First-principles data

Pb(OH)Br (Pnma) / r2SCAN+rVV10 / cell volume V 299.0 Å³ / number of formula units Z 4
anatase-type tin dioxide / SCAN / cell volume V 163.1 Å³ / number of atoms in the cell 12